langasite-type Ca<sub>3</sub>Al<sub>3</sub>NbSi<sub>2</sub>O<sub>14</sub> was studied in r2SCAN, harmonic, where its zero-point energy (r2SCAN) equals 82.4 meV atom⁻¹ and its DFT (r2SCAN) vibrational entropy at T = 298 K equals 382 J/(mol K).